r²SCAN+rVV10 run on ZrSeCl [Pmmn, no. 59] finished: resistivity times mean free path along worst axis = 260 ×10⁻¹⁶ Ω m²
r2SCAN meta-GGA run on K3LiHf2S6 [C2/m, no. 12] finished: energy of formation = -1.74 eV/atom
r²SCAN+rVV10 run on Ag2BeSiTe4 [I-4, no. 82] finished: vibrational free energy (50 K) = 30 meV/atom, vibrational free energy (100 K) = 23 meV/atom, vibrational free energy (200 K) = -2 meV/atom, vibrational free energy (298 K) = -38 meV/atom, vibrational free energy (600 K) = -190 meV/atom, vibrational free energy (1000 K) = -450 meV/atom
r2SCAN meta-GGA run on wurtzite-derived Mg2SbN3 finished: highest phonon frequency = 805 cm-1, highest longitudinal phonon frequency at gamma = 805 cm-1, mean phonon frequency = 405 cm-1, Debye temperature of the mean phonon frequency = 777 K, widest phonon gap = 41 cm-1, zero point energy = 75.3 meV/atom